DFT results

InRuMoLi (space group F4̄3m, #216) was studied in r²SCAN+rVV10, where its total spin moment equals 0.00 μB/formula unit.
Within DFT-r2SCAN, Ta₂ZnN₄ (space group R3̄, #148) is found to have a magnetic moment of 0.00 μB/formula unit.
Within r²SCAN+rVV10, C20H16N14Ni (space group P-1) is found to have a total spin moment per formula unit of 2.00 μB.
Within DFT-HSE06, Li5Al3Si2As2 (space group I-4m2) is found to have a magnetic moment per formula unit of 0.00 μB.
ZnSrCl₄ (space group I4₁/a, #88) was studied in r²SCAN+rVV10, where its M_tot equals 0.00 μB per formula unit.
BeMgC (space group P6₃/mmc, #194) was studied in r²SCAN+rVV10, where its M_tot equals 0.00 μB per formula unit.
Within r²SCAN+rVV10, Sr₂KSbTe₄ (space group R3̄m, #166) is found to have a total magnetic moment per formula unit of 0.00 μB.
Within DFT-r2SCAN, AuAg₂F (space group R3m, #160) is found to have a net magnetic moment of 0.00 μB per formula unit.
Eu₂Cs₅F₁₃ (space group C2/m, #12) was studied in DFT-r2SCAN, where its total magnetic moment equals 10.0 μB per formula unit.
Ga₂ZnMgBaN₄ (space group P2/m, #10) was studied in DFT (LDA), where its total magnetic moment equals 0.00 μB/formula unit.
Zn₂NiBa₂P₃ (space group P6₃/mmc, #194) was studied in DFT-r2SCAN (remark: the magnetic order is undecided), where its total magnetic moment equals 0.28 μB per formula unit.
CrRu4Ga2Al (space group P4/mmm) was studied in DFT-r2SCAN (remark: the magnetic order is undecided), where its magnetic moment per formula unit equals 1.13 μB.